Computed values

## lithium fluoride in #225
DFT-r2SCAN results
unit cell volume: 65.24 Å³
number of atoms in the cell: 8

## ScAl2N3 in Cm
DFT-PBEsol results
unit cell volume: 273.3 Å³
number of atoms in the cell: 24